DFT results

PET-OMat-S (machine-learned potential) gives Ni2In3 in P-3m1, no. 164 a cell volume V of 90.90 Å³ and a number of formula units Z of 1.

r²SCAN predicts that B4C in Cm has a unit cell volume (30 atoms) of 216.3 Å³.